r2SCAN with spin–orbit coupling predicts that TiCrFeGa in F-43m has a titanium orbital moment m_orb for S ∥ a of -0.006 μB, a chromium orbital moment m_orb for S ∥ a of -0.008 μB and an iron orbital moment m_orb for S ∥ a of 0.003 μB.

r2SCAN with spin–orbit coupling predicts that Fe3Si in Pm-3n has an iron orbital moment m_orb for S ∥ a of 0.047 μB and a silicon orbital moment m_orb for S ∥ a of 0.003 μB.

r2SCAN with spin–orbit coupling gives VRh₂Au₂ in I4/mmm a V orbital moment for magnetization along the c axis of 0.008 μB, a Rh orbital moment for magnetization along the c axis of 0.001 μB, a vanadium orbital moment m_orb for S ∥ a of -0.001 μB and a rhodium orbital moment m_orb for S ∥ a of 0.008 μB.

r2SCAN with spin–orbit coupling predicts that TaVRu in I4mm has a Ta orbital moment for magnetization along the c axis of -0.001 μB, a V orbital moment for magnetization along the c axis of -0.020 μB, a Ru orbital moment for magnetization along the c axis of 0.006 μB, a vanadium orbital moment m_orb for S ∥ a of -0.019 μB and a ruthenium orbital moment m_orb for S ∥ a of 0.008 μB.

r2SCAN with spin–orbit coupling gives VNiRhIr in Pmmm a vanadium orbital moment m_orb for S ∥ a of -0.004 μB.

r2SCAN with spin–orbit coupling gives Hf₄VFe₅ in P4/mmm a V orbital moment for magnetization along the c axis of -0.023 μB and an orbital magnetic moment of vanadium with spins along [110] of -0.034 μB.

r2SCAN with spin–orbit coupling predicts that Cr2TiTe4 in C2/m has an orbital moment μL of Ti for b-axis magnetisation of -0.023 μB.

r2SCAN with spin–orbit coupling predicts that MgCoRuSn in F-43m has an orbital magnetic moment of cobalt with spins along [110] of 0.045 μB and an orbital magnetic moment of ruthenium with spins along [110] of -0.001 μB.